{"formula": "stannite copper zinc tin selenide", "case": "-1% biaxial strain in the (110) plane", "xc": "r²SCAN", "lowest q = 0 optical phonon frequency ν_opt (minus sign if imaginary) [cm^-1]": 57.70}
{"formula": "RbYRuH6", "sg": "F-43m, cubic", "case": "on the lattice of KYRuH6", "xc": "N12", "lowest q = 0 optical phonon frequency ν_opt (minus sign if imaginary) [cm^-1]": 102.8, "mean high-frequency relative permittivity": 5.546, "static refractive index n(0) averaged over directions": 2.355, "optical birefringence (extraordinary minus ordinary)": 0.000}
{"formula": "W2VSi2", "sg": "P4/mbm, tetragonal", "xc": "GGA-PBEsol", "lowest q = 0 optical phonon frequency ν_opt (minus sign if imaginary) [cm^-1]": 56.78, "basal-plane resistivity due to electron-phonon scattering at 300 K [μΩ-cm]": 73.37, "c-axis resistivity due to electron-phonon scattering at 300 K [μΩ-cm]": 109.6, "total EPC strength λ": 1.122, "electron MFP at 300 K [nm]": 1.594}
{"formula": "In2Ga2AlAs5", "sg": "I-4m2, tetragonal", "xc": "GGA-PBEsol", "lowest q = 0 optical phonon frequency ν_opt (minus sign if imaginary) [cm^-1]": 45.73, "direction-averaged lattice contribution to the thermal conductivity at 300 K [W m⁻¹ K⁻¹]": 15.36, "in-plane (⊥ c) lattice thermal conductivity at 300 K [W m⁻¹ K⁻¹]": 17.71, "isotropic average of the lattice thermal conductivity tensor at 300 K in the absence of isotopic disorder [W m⁻¹ K⁻¹]": 15.42}
{"formula": "Al4S4TeSe", "sg": "Cm, monoclinic", "case": "-4.5% biaxial strain in the (100) plane", "xc": "rVV10", "lowest q = 0 optical phonon frequency ν_opt (minus sign if imaginary) [cm^-1]": 35.76}
{"formula": "Ba2SrMg", "sg": "P4/mmm, tetragonal", "xc": "GGA-PBEsol", "lowest q = 0 optical phonon frequency ν_opt (minus sign if imaginary) [cm^-1]": 57.08, "basal-plane resistivity due to electron-phonon scattering at 300 K [μΩ-cm]": 52.85, "c-axis resistivity due to electron-phonon scattering at 300 K [μΩ-cm]": 131.9, "total EPC strength λ": 0.330, "electron MFP at 300 K [nm]": 4.880}
{"formula": "Ba3Ca3Bi2SbH3", "sg": "R32, rhombohedral", "case": "at 4 GPa", "xc": "r²SCAN", "lowest q = 0 optical phonon frequency ν_opt (minus sign if imaginary) [cm^-1]": 46.81}
{"formula": "Ga4N3As", "sg": "P3m1, trigonal", "case": "+1.5% uniaxial strain along [1-100]", "xc": "r²SCAN", "lowest q = 0 optical phonon frequency ν_opt (minus sign if imaginary) [cm^-1]": 58.28}